Simulation summary

SrYRh$_{6}$B$_{4}$ (#47) / r²SCAN / elastic tensor component C$_{22}$ 357 GPa / elastic tensor component C$_{23}$ 130 GPa / elastic tensor component C$_{33}$ 356 GPa
TaVFe (#74) / r²SCAN / elastic tensor component C$_{44}$ 87.0 GPa / elastic tensor component C$_{55}$ 95.6 GPa / elastic tensor component C$_{66}$ 81.4 GPa
Al$_{5}$O$_{3}$N$_{3}$ (#25) / r²SCAN / elastic tensor component C$_{44}$ 54.5 GPa / elastic tensor component C$_{55}$ 137 GPa / elastic tensor component C$_{66}$ 27.3 GPa
HfCrAs$_{2}$ (#164) / r²SCAN / elastic tensor component C$_{11}$ 175 GPa / elastic tensor component C$_{12}$ 62.1 GPa / elastic tensor component C$_{13}$ 72.8 GPa / elastic tensor component C$_{33}$ 189 GPa / elastic tensor component C$_{44}$ 102 GPa / elastic tensor component C$_{14}$ -2.6 GPa
V$_{4}$MnFe (#12) / r²SCAN / elastic tensor component C$_{11}$ 257 GPa / elastic tensor component C$_{12}$ 39.8 GPa / elastic tensor component C$_{13}$ 53.9 GPa / elastic tensor component C$_{22}$ 225 GPa / elastic tensor component C$_{23}$ 32.2 GPa / elastic tensor component C$_{33}$ 204 GPa
Y$_{3}$RhZn$_{2}$ (#65) / r²SCAN / elastic tensor component C$_{44}$ 34.8 GPa / elastic tensor component C$_{55}$ 36.6 GPa / elastic tensor component C$_{66}$ 34.4 GPa
BaSr$_{3}$Co$_{4}$O$_{12}$ (#1) / r2SCAN+U / elastic tensor component C$_{24}$ -0.7 GPa / elastic tensor component C$_{25}$ -3.5 GPa / elastic tensor component C$_{26}$ 0.8 GPa / elastic tensor component C$_{34}$ 0.3 GPa / elastic tensor component C$_{35}$ 0.4 GPa / elastic tensor component C$_{36}$ -0.3 GPa
ScNi$_{4}$P$_{3}$ (#123) / r²SCAN / elastic tensor component C$_{11}$ 290 GPa / elastic tensor component C$_{12}$ 92.5 GPa / elastic tensor component C$_{13}$ 141 GPa / elastic tensor component C$_{33}$ 297 GPa / elastic tensor component C$_{44}$ 85.7 GPa / elastic tensor component C$_{66}$ 48.4 GPa